formula & symmetry & case & measured & method & remark & result \\
\hline
hexagonal delafossite AgFeO$_{2}$ & - & 600 K & - & r²SCAN+U & - & lattice thermal conductivity along the a axis 7.8 W m-1 K-1; lattice thermal conductivity along [010] 7.8 W m-1 K-1; κ$_{L}$ along c 11 W m-1 K-1 \\
TiCo$_{2}$B$_{4}$ & No. 71 & (1 1 2) face & - & RPBE & on (112), nearest to Co & E$_{a}$(H$_{2}$(g) dissociative adsorption, RPBE) 0.12 eV \\
Zr$_{3}$TiN$_{2}$ & No. 38 & - & - & WC & doubtful: it includes the strain energy of another functional's geometry & ΔH$_{f}$ -1.38 eV atom⁻¹ \\
PrVO$_{3}$ & No. 14 & - & - & HSE06 & 4f levels left out & calculated lowest direct bandgap 2.90 eV \\
YHfRh & No. 74 & - & - & r²SCAN & - & mean Bader effective charge Q$_{B}$ of Y 1.44 e; mean Bader effective charge Q$_{B}$ of Hf 0.61 e; mean Bader effective charge Q$_{B}$ of Rh -2.05 e \\
Pt$_{12}$Al$_{3}$Sb & No. 123 & - & - & r²SCAN & - & DOS at E$_{F}$ 0.44 per eV per atom \\
MgAgAl & No. 38 & - & - & r²SCAN & - & ΔH$_{f}$ -0.13 eV atom⁻¹ \\
AmOBr & No. 129 & 600 K & - & r²SCAN+rVV10 & - & median mean free path of heat carriers 8.6 nm; κ-weighted median phonon speed 2.0 km/s; median relaxation time of heat-carrying phonons 4.9 ps \\
NbAl & Cmmm & - & - & r²SCAN & - & atomic volume 16.7 Å³ per atom \\
F-43m CdS(110) on I-42d CdSnAs2(110) & - & - & - & r²SCAN+rVV10 & - & ideal work of separation 1.15 J/m²; minimum distance across the interface d$_{min}$ 2.54 Å; interface dipole 0.221 eV \\
Sc$_{3}$ZnGa$_{2}$ & No. 164 & (10$\bar{1}$8) face & - & r²SCAN & - & surface energy σ 1.43 J/m² \\
InZrTe2 & P-3m1 & - & - & r²SCAN+rVV10 & - & atomic volume 29.6 Å³ per atom \\
monoclinic HfO2 & P21/c & Ca on Hf's site next to Mg on Hf's site & - & r²SCAN & the host may rearrange around Ca_Hf–Mg_Hf(0); the host may rearrange around Ca_Hf(0) & binding energy E$_{b}$ for $\mathrm{Ca_{Hf}}^{×}$ + $\mathrm{Mg_{Hf}}^{×}$ → ($\mathrm{Ca_{Hf}}$–$\mathrm{Mg_{Hf}}$)$^{×}$ (energy cost of separating the pair) 1.03 eV \\
NiAs-type TiSe & - & (11$\bar{2}$0) in-plane biaxial strain of +1% & - & LDA & - & lowest zone-center optical phonon frequency (negative if imaginary) 175.0 cm-1 \\
LaB$_{5}$O$_{9}$ & No. 14 & - & - & r²SCAN & - & static dielectric constant ε$_{0}$ 8.2 \\
Cu3Ag6Pd3Sn4 & Cm & - & - & PBEsol & - & atomic volume 16.4 Å³ per atom \\
LiBa$_{2}$AgBr$_{6}$ & No. 146 & - & - & PBEsol & - & stiffness matrix element C33 13.91 GPa; stiffness matrix element C44 6.64 GPa; VRH Poisson's ratio 0.366; aggregate compressional wave velocity V$_{P}$ 2.254 km/s; transverse sound velocity v$_{t}$ of the polycrystalline aggregate 1.037 km/s; θ$_{D}$ from elastic constants 111.3 K \\
Au$_{2}$Al & No. 194 & - & - & PBEsol & - & lowest zone-center optical phonon frequency (negative if imaginary) 46.78 cm-1 \\
Y$_{6}$Zn$_{5}$Ge & No. 65 & - & - & r²SCAN & - & bulk modulus K 68 GPa \\
CaCuMg$_{6}$O$_{8}$ & No. 123 & - & - & HSE06 & - & max. abs. magnetic moment per Cu atom (within atomic spheres) 0.77 μB \\
LiYMg$_{2}$S$_{4}$ & No. 10 & - & - & HSE06 & - & calculated E$_{gap}$ 2.72 eV \\
Cd$_{5}$OTe$_{4}$ & No. 119 & [001] axis strained uniaxially by -3.6% & - & r²SCAN & - & average transverse strain 1.281 % \\
CuAl2-type FeSn$_{2}$ & - & (001) in-plane biaxial strain of -2.4% & - & SCAN+rVV10 & doubtful & strain energy E$_{s}$ 9.709 meV/atom; mean in-plane stress σ$_{∥}$ (positive = tensile) -5.084 GPa \\
Mg2SnS4 & I-42m & - & Mg2SnS4 (orthorhombic, Pnma): band gap = 2.05 eV (approximate) & GW (G0W0 from r²SCAN) & - & calculated direct band gap 4.389 eV \\
CaBiO$_{3}$ & No. 15 & - & - & r²SCAN & - & electron effective mass at 5° from the normal to the ab plane 0.36 m_e; electron effective mass along b 0.82 m_e; effective electron mass at 5° to the a direction 0.91 m_e \\
Lu6Cu23 & Fm-3m & - & - & r²SCAN & - & atomic volume 14.5 Å³ per atom \\
LaAgAl$_{6}$ & No. 123 & - & - & r²SCAN & - & number of 5d electrons per lanthanum atom in filled states 2.2; band center ε_5d − E$_{F}$ of occupied La states -2.67 eV; number of 4f electrons per lanthanum atom in filled states 0.2; band center ε_4f − E$_{F}$ of occupied La states -1.35 eV; number of 4d electrons per silver atom in filled states 9.7; band center ε_4d − E$_{F}$ of occupied Ag states -6.64 eV \\
Mg$_{5}$In$_{4}$Al & No. 123 & - & - & r²SCAN & - & absorption cross section per unit volume of a small sphere in water from 400 to 700 nm 6.1 μm²/μm³; absorption cross section per unit volume of a small sphere in water from 700 to 1350 nm 1.1 μm²/μm³ \\
SrZn(SeO$_{3}$)$_{2}$ & No. 14 & - & - & r²SCAN & - & maximum polar LO phonon wavenumber 877 cm-1 \\
Ir2Si on Si(111), with segregated La & - & - & - & r²SCAN with HSE06 band edges & this method failed its lab check & Schottky barrier height for electrons 0.72 eV; Schottky barrier height for holes 0.40 eV \\
Zr$_{3}$TiC$_{2}$Ga$_{2}$ & No. 156 & - & - & PBEsol+DMFT & - & max. long-lived d moment (PM state) 0.081 μB; instantaneous d-shell moment (maximum over sites) 1.538 μB; ratio of the quasiparticle effective mass to the band mass 1.031 \\
sudovikovite (PtSe$_{2}$) & - & [11$\bar{2}$0] axis strained uniaxially by +1% & - & vdW-DF2 & without LO-TO splitting & highest phonon wavenumber at q = 0 (without LO–TO splitting) 197 cm-1 \\